Simulation summary

CdTiO3 [Imma] by CHGNet 0.3.0 (machine-learned potential) -> unit cell volume (20 atoms) 229.5 Å³
HfMoN2 [P-6m2] by BEEF-vdW -> unit cell volume (4 atoms) 51.17 Å³